Calculated properties

Ti2AuN in P63/mmc / DFT (r2SCAN) / unit-cell volume (8 atoms): 106.7 Å³
Be2CdZn3Se6 in P3m1 / DFT (PBEsol) / unit-cell volume: 256.3 Å³ / number of formula units Z: 1 / volume per atom: 21.36 Å³
1T-ZrS2 / r2SCAN+rVV10 / unit-cell volume (3 atoms): 68.55 Å³
Ti4AlC2Se in P-6m2 / SevenNet-l3i5 (machine-learned potential) / unit-cell volume: 111.1 Å³ / number of atoms in the cell: 8 / volume per atom: 13.89 Å³
NaAsS2 in Cc / DFT (r2SCAN) / unit-cell volume (Z = 4): 380.3 Å³ / volume per atom: 23.77 Å³
Ge3Te2Se in P-3m1 / r2SCAN+rVV10 / unit-cell volume: 147.5 Å³ / number of formula units Z: 1
Pd2Ga in Pnma / optB86b-vdW / unit-cell volume (12 atoms): 176.2 Å³ / volume per atom: 14.68 Å³
Ga14AlCrO24 in P1 / DFT (r2SCAN) / unit-cell volume (Z = 1): 417.2 Å³ / volume per atom: 10.43 Å³
ZrTaSiN in R3m / DFT (LDA) / unit-cell volume (hexagonal axes, Z = 3): 169.3 Å³
InSb-I / DFT (PBEsol) / unit-cell volume (8 atoms): 277.6 Å³ / volume per atom: 34.70 Å³
Mg3Zn5O8 in Pm / DFT (LDA) / unit-cell volume: 183.3 Å³ / number of formula units Z: 1
PbBi4S7 in Cm / rev-vdW-DF2 / unit-cell volume: 632.5 Å³ / number of atoms in the cell: 24
NaTa(BO3)2 in R-3c / DFT (r2SCAN) / unit-cell volume (hexagonal axes, 60 atoms): 669.6 Å³
TlI-type TlCl in Cmcm / PET-OMAD-S (machine-learned potential) / unit-cell volume (8 atoms): 232.8 Å³
MgInF5 in C2/c / DFT (PBEsol) / unit-cell volume (28 atoms): 368.5 Å³ / volume per atom: 13.16 Å³
Al2Si4O11 in C2/m / DFT (PBE) / unit-cell volume (34 atoms): 505.9 Å³
ScIn3GaN5 in R3m / DFT (PBEsol) / unit-cell volume (hexagonal axes): 432.4 Å³ / number of formula units Z: 3 / volume per atom: 14.41 Å³
PbWSe4 in P2/m / DFT (LDA) / unit-cell volume: 142.1 Å³ / number of atoms in the cell: 6
InGa3N4 in R3m / DFT (r2SCAN) / unit-cell volume (hexagonal axes): 298.8 Å³ / number of formula units Z: 3
SrCa3Rh2Ag2N2 in Fmmm / SevenNet-0 (machine-learned potential) / unit-cell volume: 853.9 Å³ / number of formula units Z: 4 / volume per atom: 21.35 Å³
Ti4TaWAl6 in C2/m / HSE12s+SOC / unit-cell volume: 380.2 Å³ / number of atoms in the cell: 24
BAlP2 in P-4m2 / PET-MAD-S 1.6 (machine-learned potential) / unit-cell volume: 63.10 Å³ / number of formula units Z: 1 / volume per atom: 15.77 Å³
TlUF6 in R-3 / SevenNet-l3i5 (machine-learned potential) / unit-cell volume (hexagonal axes): 466.3 Å³ / number of atoms in the cell: 24 / volume per atom: 19.43 Å³
CsNaPdSe2 in Imm2 / DFT (r2SCAN) / unit-cell volume: 295.5 Å³ / number of formula units Z: 2